Q: What does r2SCAN+rVV10 with HSE06 band edges give for R3̄m YOF(0001) covered by P2₁/c Bi₂O₃(111̄)?
A: The E_v(film) - E_v(substrate) is 1.34 eV and the E_c(film) - E_c(substrate) is -2.26 eV.

Task: estimate the r2SCAN+rVV10 with HSE06 band edges result for Fm3̄m PbS(100) covered by P6₃mc BeO(101̄0).
Answer: E_v(film) - E_v(substrate) -3.65 eV